[r2SCAN] (201) monoclinic In15BiAg16Se16S16 surface (C2): surface energy σ = 0.38 J m⁻²
[PBEsol] ScCrAs2 (R-3m), (11-20) surface, 3.8 Å film: surface energy σ = 1.27 J m⁻²
[r2SCAN] (10-14) rhombohedral NbCaN2 surface (R-3m): surface energy σ = 0.88 J m⁻²
[r2SCAN] (103) tetragonal Pb2InCu surface (P4/nmm): surface energy σ = 0.36 J m⁻²
[SCAN+rVV10] (100) monoclinic SnSrS2 surface (P21/m), 12.6 Å slab (remark: doubtful: it includes the strain energy of another functional's geometry): surface energy σ = 0.56 J m⁻²
[r2SCAN] CaMg3O4 (Imm2), (101) surface: surface energy σ = 0.95 J m⁻²
[r2SCAN] (0001) rhombohedral SrBa4O4 surface (R-3m): surface energy σ = 0.50 J m⁻²
[r2SCAN+rVV10] Er5Rh2Te2 (Cmce), (100) surface: surface energy σ = 0.64 J m⁻²
[r2SCAN+rVV10] (110) tetragonal GaInZnSe4 surface (I-4) (remark: may be polar): surface energy σ = 0.71 J m⁻²
[r2SCAN] (010) triclinic Tl2SiSe3 surface (P-1): surface energy σ = 0.09 J m⁻²
[r2SCAN] AgZn2GaO4 (I-42m), (110) surface: surface energy σ = 1.10 J m⁻²
[r2SCAN] orthorhombic OsB2 (Pmmn), (110) surface, ending in B over Os: surface energy σ = 2.12 J m⁻²
[PBEsol] (0001) hexagonal Re2N surface (P63/mmc): surface energy σ = 1.37 J m⁻²
[r2SCAN] (101) tetragonal In2RuMnSc4 surface (P4/mmm): surface energy σ = 1.31 J m⁻²
[r2SCAN] (001) orthorhombic Al2Mn3B2 surface (Cmmm), top layer half a plane of Mn, then Al2B2: surface energy σ = 2.08 J m⁻²
[r2SCAN] (101) tetragonal Pt7MgGe2 surface (I4/mmm), top layer half a plane of Mg, then Pt: surface energy σ = 1.76 J m⁻²
[r2SCAN] (110) orthorhombic Nb3NdO9 surface (Pna21): surface energy σ = 1.17 J m⁻²
[r2SCAN] BaMgPt2O6 (P63/mcm), (0001) surface (remark: may be polar): surface energy σ = 1.48 J m⁻²
[PET-OMat-S (machine-learned potential)] (10-10) hexagonal Ru2Y surface (P63/mmc), 4.5 Å slab: surface energy σ = 1.68 J m⁻²
[PBEsol] (10-10) hexagonal Pd5Mo surface (P-62m), 8.3 Å slab: surface energy σ = 2.05 J m⁻²
[r2SCAN] (100) cubic Cr2AgTe4 surface (Fd-3m): surface energy σ = 0.55 J m⁻²
[PBEsol] (010) orthorhombic Rh2NiMg3 surface (Cmmm), spin-paired calculation: surface energy σ = 1.65 J m⁻²
[r2SCAN] (110) tetragonal Nb5Se4 surface (I4/m): surface energy σ = 0.60 J m⁻²
[MACE-MPA-0 (machine-learned potential)] FeTa2O6 (C2/m), (010) surface, 3.8 Å film: surface energy σ = 0.69 J m⁻²